SrAlSiH in P3m1, (0001) in-plane biaxial strain of -2.25%
functional: DFT-PBEsol
bulk modulus B0: 64 GPa

SnSb₂Te₄, 2D form, 2L, θ = 180°, Te atop Te
functional: DFT (LDA)
ionization energy: 5.10 eV